Simulation summary

orthorhombic Zn3AuCa4 in Pmm2 by r2SCAN meta-GGA => 44 component of the elastic stiffness tensor in Voigt notation 16.4 GPa, 55 component of the elastic stiffness tensor in Voigt notation 19.2 GPa, 66 component of the elastic stiffness tensor in Voigt notation 24.3 GPa
monoclinic Co3Si4 in C2/m by r2SCAN meta-GGA => 11 component of the elastic stiffness tensor in Voigt notation 310 GPa, 12 component of the elastic stiffness tensor in Voigt notation 117 GPa, 13 component of the elastic stiffness tensor in Voigt notation 96.6 GPa, 22 component of the elastic stiffness tensor in Voigt notation 255 GPa, 23 component of the elastic stiffness tensor in Voigt notation 136 GPa, 33 component of the elastic stiffness tensor in Voigt notation 300 GPa
monoclinic AgPdO5As in C2/c by r2SCAN meta-GGA => 46 component of the elastic stiffness tensor in Voigt notation 13.0 GPa
rhombohedral SnMnBi2O6 in R3 by r2SCAN+U => 15 component of the elastic stiffness tensor in Voigt notation 9.2 GPa
cubic Mg4B6O12S in I-43m by r2SCAN meta-GGA => 11 component of the elastic stiffness tensor in Voigt notation 267 GPa, 12 component of the elastic stiffness tensor in Voigt notation 130 GPa, 44 component of the elastic stiffness tensor in Voigt notation 86.9 GPa
C12H12N2O4 in P-1 by r2SCAN+rVV10 => 11 component of the elastic stiffness tensor in Voigt notation 16.7 GPa, 12 component of the elastic stiffness tensor in Voigt notation 9.5 GPa, 13 component of the elastic stiffness tensor in Voigt notation 15.7 GPa, 22 component of the elastic stiffness tensor in Voigt notation 49.3 GPa, 23 component of the elastic stiffness tensor in Voigt notation 18.7 GPa, 33 component of the elastic stiffness tensor in Voigt notation 87.3 GPa
orthorhombic IrOF2 in Pca2_1 by r2SCAN+rVV10 (remark: elastically unstable) => 11 component of the elastic stiffness tensor in Voigt notation 215 GPa, 12 component of the elastic stiffness tensor in Voigt notation 26.9 GPa, 13 component of the elastic stiffness tensor in Voigt notation 98.0 GPa, 22 component of the elastic stiffness tensor in Voigt notation 86.4 GPa, 23 component of the elastic stiffness tensor in Voigt notation 25.4 GPa, 33 component of the elastic stiffness tensor in Voigt notation 205 GPa
MgZr2Al3 in R-3m by r2SCAN meta-GGA => 11 component of the elastic stiffness tensor in Voigt notation 225 GPa, 12 component of the elastic stiffness tensor in Voigt notation 44.1 GPa, 13 component of the elastic stiffness tensor in Voigt notation 47.7 GPa, 33 component of the elastic stiffness tensor in Voigt notation 223 GPa, 44 component of the elastic stiffness tensor in Voigt notation 92.6 GPa, 14 component of the elastic stiffness tensor in Voigt notation -2.7 GPa